| formula | space group | case | method | remark | result |
|---|---|---|---|---|---|
| Sr2P2Se6 | P21/c, #14 | - | r2SCAN+rVV10 | - | rms displacement at 298 K (Se, a) 0.121 Å; rms displacement at 298 K (Se, b) 0.122 Å; rms displacement at 298 K (Se, c) 0.115 Å |
| lithium manganese oxide (Li2Mn3O7) | P-1, #2 | - | r2SCAN+U | - | mean electron effective mass 1.90 electron masses |
| TaS2(0001) on BaPdS2(110), lattice match 2 | - | - | r2SCAN+rVV10 with HSE06 band edges | this method failed a lab check: a barrier's change between two metals on one substrate | electron barrier 0.668 eV; hole barrier 0.534 eV |
| CaZnOS | P63mc, #186 | +0.75% uniaxial strain along [11-20] | MACE-MPA-0 (machine-learned potential) | - | volume 17.7 Å³ per atom |
| crystalline HfRe on amorphous HfO2 with 2 O/nm² between them | - | - | r2SCAN meta-GGA | a learned potential made the glass; this method failed its lab check | effective work function 3.791 eV |
| calcium manganese phosphide (CaMn3P2) | C2/m, #12 | - | r2SCAN meta-GGA | - | plasma frequency 1.63 eV; rms Fermi velocity 2.61 ×10⁵ m/s; resistivity times mean free path 50.6 ×10⁻¹⁶ Ω m²; lowest plasma frequency 0.34 eV; highest plasma frequency 2.75 eV; resistivity times mean free path along best axis 18.0 ×10⁻¹⁶ Ω m² |
| YSi on Ge(110) | - | - | r2SCAN meta-GGA | - | interface energy -0.81 J/m² |
| Pb2CdSe3 | P-3m1 | (10-10) surface, 10.9 Å film | vdW-DF-C09 | - | surface ionization energy 4.93 eV |